Nb₅Ir₄Pt (#123) by r2SCAN meta-GGA → modulus of rigidity 111 GPa, elastic modulus 294 GPa, Poisson ratio 0.32, mass density 14.9 g/cm3, bulk modulus (K) 268 GPa, universal anisotropy index A^U 0.99
Fe3Al (Pm-3n) by r2SCAN meta-GGA → modulus of rigidity 43 GPa
NaSn(C₂O₄)F·H₂O (#2) by r2SCAN+rVV10 → modulus of rigidity 11.3 GPa, elastic modulus 29.3 GPa, Poisson ratio 0.29, mass density 3.05 g/cm3, bulk modulus (K) 18.1 GPa, universal anisotropy index A^U 5.5
Ba₃Se₄I₂ (#15) by r2SCAN+rVV10 → modulus of rigidity 12.8 GPa, elastic modulus 33.6 GPa, Poisson ratio 0.32, mass density 5.05 g/cm3, bulk modulus (K) 30.3 GPa, universal anisotropy index A^U 0.30
Hf₂Ta₂N₅ (#12) by r2SCAN meta-GGA → modulus of rigidity 162 GPa, elastic modulus 403 GPa
Ba₄MgAu₃ (#25) by r2SCAN meta-GGA → modulus of rigidity 9.5 GPa, elastic modulus 25.3 GPa, Poisson ratio 0.33, mass density 6.70 g/cm3, bulk modulus (K) 24.7 GPa, universal anisotropy index A^U 0.32
RbTa(PO₄)₂ (#12) by r2SCAN meta-GGA → modulus of rigidity 16.0 GPa, elastic modulus 41.3 GPa, Poisson ratio 0.29, mass density 3.98 g/cm3, bulk modulus (K) 23.5 GPa, universal anisotropy index A^U 11
Mg₈Au₂In₃ (#65) by r2SCAN meta-GGA → modulus of rigidity 21.8 GPa, elastic modulus 56.8 GPa, Poisson ratio 0.31, mass density 5.18 g/cm3, bulk modulus (K) 48.5 GPa, universal anisotropy index A^U 0.61
Ca2RuSn2 (C2/m) by r2SCAN meta-GGA → modulus of rigidity 29.0 GPa, elastic modulus 74.8 GPa, Poisson ratio 0.29, mass density 5.41 g/cm3, bulk modulus (K) 58.2 GPa, universal anisotropy index A^U 0.20
BaEr₂Te₄ (#62) by r2SCAN+rVV10 → modulus of rigidity 24.3 GPa, elastic modulus 62.0 GPa, Poisson ratio 0.27, mass density 6.75 g/cm3, bulk modulus (K) 45.8 GPa, universal anisotropy index A^U 0.11
Pr₂AuP₃ (#62) by r2SCAN meta-GGA → modulus of rigidity 41.1 GPa, elastic modulus 105 GPa, Poisson ratio 0.28, mass density 7.05 g/cm3, bulk modulus (K) 77.5 GPa, universal anisotropy index A^U 0.39
Th₄Os₃ (#220) by r2SCAN meta-GGA → modulus of rigidity 21.4 GPa, elastic modulus 60.1 GPa
Pt₂CuGa (#139) by r2SCAN meta-GGA → modulus of rigidity 67.9 GPa, elastic modulus 184 GPa, Poisson ratio 0.36, mass density 15.6 g/cm3, bulk modulus (K) 214 GPa, universal anisotropy index A^U 0.67
LiGd₄CuO₈ (#65) by r2SCAN meta-GGA → modulus of rigidity 64 GPa, elastic modulus 165 GPa
Pt2ZnGa4 (R-3m) by r2SCAN meta-GGA → modulus of rigidity 13.2 GPa, elastic modulus 37.1 GPa, Poisson ratio 0.40, mass density 9.81 g/cm3, bulk modulus (K) 49.6 GPa, universal anisotropy index A^U 4.4
Hf₄CuN₂ (#194) by r2SCAN meta-GGA → modulus of rigidity 88 GPa, elastic modulus 226 GPa
La₈Zn₂Si (#12) by r2SCAN meta-GGA → modulus of rigidity 12.7 GPa, elastic modulus 33.9 GPa, Poisson ratio 0.34, mass density 6.25 g/cm3, bulk modulus (K) 34.3 GPa, universal anisotropy index A^U 1.6
La₄MgGa (#6) by r2SCAN meta-GGA → modulus of rigidity 16.5 GPa, elastic modulus 42.9 GPa, Poisson ratio 0.30, mass density 5.93 g/cm3, bulk modulus (K) 34.6 GPa, universal anisotropy index A^U 0.67
Cs2CaCe2Se6 (C2/m) by r2SCAN+rVV10 → modulus of rigidity 14.6 GPa, elastic modulus 37.4 GPa, Poisson ratio 0.28, mass density 4.48 g/cm3, bulk modulus (K) 28.1 GPa, universal anisotropy index A^U 0.87
TmPdGa2 (Cmcm) by r2SCAN meta-GGA → modulus of rigidity 57 GPa, elastic modulus 147 GPa
AlB2-type titanium diboride by r2SCAN meta-GGA → modulus of rigidity 266.5 GPa, elastic modulus 596 GPa; vs experiment: shear modulus = 230 GPa (300 K), Young's modulus = 551 GPa (298 K)
C₂₂H₂₄N₄O₄Zn (#2) by r2SCAN+rVV10 → modulus of rigidity 5.9 GPa, elastic modulus 15.6 GPa, Poisson ratio 0.32, mass density 1.55 g/cm3, bulk modulus (K) 11.3 GPa, universal anisotropy index A^U 7.8
MnRh₆Cu (#123) by r2SCAN meta-GGA → modulus of rigidity 107 GPa, elastic modulus 278 GPa, Poisson ratio 0.30, mass density 11.3 g/cm3, bulk modulus (K) 230 GPa, universal anisotropy index A^U 0.61
Sr₂Ca₃Mg₃ (#71) by r2SCAN meta-GGA → modulus of rigidity 10.6 GPa, elastic modulus 26.7 GPa, Poisson ratio 0.27, mass density 2.06 g/cm3, bulk modulus (K) 19.0 GPa, universal anisotropy index A^U 2.5
VMnP₂ (#26) by r2SCAN meta-GGA → modulus of rigidity 87.4 GPa, elastic modulus 188 GPa, Poisson ratio 0.07, mass density 5.03 g/cm3, bulk modulus (K) 71.8 GPa, universal anisotropy index A^U 0.74
CsTh₆Al₉Si₇As₂ (#187) by r2SCAN meta-GGA → modulus of rigidity 40 GPa, elastic modulus 103 GPa
Ba₂CoIrGa₆ (#166) by r2SCAN meta-GGA → modulus of rigidity 34.1 GPa, elastic modulus 89.8 GPa, Poisson ratio 0.32, mass density 7.33 g/cm3, bulk modulus (K) 81.0 GPa, universal anisotropy index A^U 2.8
NiMnVS4 (Imma) by r2SCAN meta-GGA → modulus of rigidity 44.0 GPa, elastic modulus 112 GPa, Poisson ratio 0.27, mass density 4.14 g/cm3, bulk modulus (K) 80.8 GPa, universal anisotropy index A^U 0.20
Sb₃TeSe₃ (#217) by r2SCAN+rVV10 → modulus of rigidity 11.5 GPa, elastic modulus 30.8 GPa, Poisson ratio 0.34, mass density 5.93 g/cm3, bulk modulus (K) 31.6 GPa, universal anisotropy index A^U 0.68
Cs4K2CuSi2O8 (P42/mnm) by r2SCAN meta-GGA → modulus of rigidity 17 GPa, elastic modulus 44 GPa
Be₂TeSe (#122) by r2SCAN meta-GGA → modulus of rigidity 49.0 GPa, elastic modulus 119 GPa, Poisson ratio 0.21, mass density 4.71 g/cm3, bulk modulus (K) 68.4 GPa, universal anisotropy index A^U 0.34
CuMg₂InSe₄ (#8) by r2SCAN+rVV10 → modulus of rigidity 18 GPa, elastic modulus 49 GPa